DFT results

Task: estimate the DFT (PBEsol) result for NaHgSbS4 (I-4, #82).
Answer: cell volume V (14 atoms) 403.6 Å³ and volume per atom 28.83 Å³

Q: What does PET-OMAD-S+D3(BJ) (machine-learned potential) give for In2GaAlN4 (Pm, #6)?
A: The cell volume V is 102.4 Å³ and the number of formula units Z is 1.

Task: estimate the DFT (PBEsol) result for Pd3InSn2 (Cmcm, #63).
Answer: cell volume V 474.1 Å³ and number of formula units Z 4

Q: What does rev-vdW-DF2 give for AgC2N3 (Cmcm, #63) (remark: doubtful: two programs disagree under rev-vdW-DF2)?
A: The cell volume V (Z = 4) is 341.1 Å³.

Q: What does DFT (r2SCAN) give for Li4GaTaO6 (C2, #5)?
A: The cell volume V (Z = 2) is 218.9 Å³.

Q: What does r2SCANh give for K2Sn2S5 (C2/c, #15)?
A: The cell volume V (36 atoms) is 962.3 Å³.

Task: estimate the AM05 result for InAl4AsSb4 (R3m, #160).
Answer: cell volume V (hexagonal axes) 882.7 Å³ and number of atoms in the cell 30

Q: What does PET-OMat-S (machine-learned potential) give for Zr8In4Zn3Ga (I4/mmm, #139)?
A: The cell volume V is 653.9 Å³ and the number of formula units Z is 2.

Q: What does MACE-MPA-0 (machine-learned potential) give for AuCuIn4 (P4/mmm, #123)?
A: The cell volume V (Z = 1) is 140.8 Å³.

Q: What does hybrid DFT (HSE06) give for KIBr2 (P63/mmc, #194)?
A: The cell volume V is 400.6 Å³, the number of formula units Z is 2 and the volume per atom is 50.07 Å³.

Q: What does hybrid DFT (HSE06) give for ZrW2O8 (P213, #198)?
A: The cell volume V (44 atoms) is 778.4 Å³.

Q: What does PET-MAD-S 1.6 (machine-learned potential) give for In2AlGaO6 (R3)?
A: The cell volume V (hexagonal axes, 30 atoms) is 317.8 Å³ and the volume per atom is 10.59 Å³.

Task: estimate the hybrid DFT (HSE06) result for Ti4Si5Ge3 (Cm).
Answer: cell volume V (24 atoms) 353.1 Å³

Task: estimate the r2SCAN+D3(BJ) result for AsOF (P21).
Answer: cell volume V 98.89 Å³ and number of atoms in the cell 6

Q: What does DFT (r2SCAN) give for Sr2CuSi2O7 (P-421m, #113)?
A: The cell volume V is 333.4 Å³ and the number of formula units Z is 2.

Task: estimate the SevenNet-l3i5 (machine-learned potential) result for clinocervantite (SbO2).
Answer: cell volume V 327.9 Å³, number of atoms in the cell 24 and volume per atom 13.66 Å³

Q: What does DFT (PBE) give for MnFeNi6 (P4/mmm, #123)?
A: The cell volume V is 90.08 Å³, the number of atoms in the cell is 8 and the volume per atom is 11.26 Å³.

Task: estimate the DFT (PBEsol) result for Si (Pm-3m, #221).
Answer: cell volume V (1 atom) 15.96 Å³

Q: What does hybrid DFT (HSE06) give for Ga2Al3Sb2P3 (Cm, #8)?
A: The cell volume V is 469.9 Å³ and the number of atoms in the cell is 20.

Q: What does DFT (r2SCAN) give for BaHfS3 (R-3, #148)?
A: The cell volume V (hexagonal axes, Z = 6) is 807.9 Å³ and the volume per atom is 26.93 Å³.

Task: estimate the r2SCAN+U result for BaCoF6 (C2/m).
Answer: cell volume V (16 atoms) 216.8 Å³ and volume per atom 13.55 Å³

Task: estimate the DFT (r2SCAN) result for Pd6Si5 (P21/m).
Answer: cell volume V 329.3 Å³ and number of atoms in the cell 22

Q: What does DFT (PBEsol) give for TiZr2NbSi4 (Pmm2, #25)?
A: The cell volume V (8 atoms) is 129.6 Å³.

Task: estimate the r2SCAN+rVV10 result for pyrophyllite-1Tc (AlSi2O5(OH)).
Answer: cell volume V (20 atoms) 207.8 Å³